At the PBE level, MgZnGe$_{4}$O$_{10}$ in Amm2 shows a unit-cell volume of 355.4 Å³ and a number of formula units Z of 2.

According to optB88-vdW+U, LuAgO$_{2}$ in P6$_{3}$/mmc has a unit-cell volume (Z = 2) of 126.7 Å³.

According to r2SCAN, ThCr2Si2-type YIr$_{2}$Si$_{2}$ has a unit-cell volume of 163.9 Å³, a number of atoms in the cell of 10 and a volume per atom of 16.39 Å³.

At the r2SCAN level, Cu$_{3}$TaTe$_{2}$Se$_{2}$ in Cmm2 shows a unit-cell volume (Z = 2) of 394.1 Å³.

According to r2SCAN+rVV10, La$_{6}$RuI$_{10}$ in P-1 has a unit-cell volume of 716.4 Å³, a number of atoms in the cell of 17 and a volume per atom of 42.14 Å³.

According to PBEsol, RbTi2CP in P4mm has a unit-cell volume of 112.9 Å³ and a number of formula units Z of 1.

At the r2SCAN level, La8Ni5Al3I3 in P-6m2 shows a unit-cell volume (19 atoms) of 564.1 Å³.

According to r2SCAN, MgAl$_{2}$ZrN$_{4}$ in P-3m1 has a unit-cell volume (8 atoms) of 89.44 Å³ and a volume per atom of 11.18 Å³.

According to PBEsol, rocksalt indium(II) selenide has a unit-cell volume of 194.8 Å³, a number of atoms in the cell of 8 and a volume per atom of 24.34 Å³.

According to EAM (force field), Ag$_{2}$CoAl$_{3}$ in P3m1 (remark: doubtful: it relaxed to a cell whose proportions differ from the given one's by over 8%) has a unit-cell volume of 95.25 Å³, a number of formula units Z of 1 and a volume per atom of 15.87 Å³.

According to HSE06, InAlPSb in P222$_{1}$ has a unit-cell volume of 217.4 Å³ and a number of atoms in the cell of 8.

At the PBEsol+D3 level, K2NiF4-type calcium orthosilicate shows a unit-cell volume (Z = 2) of 146.0 Å³.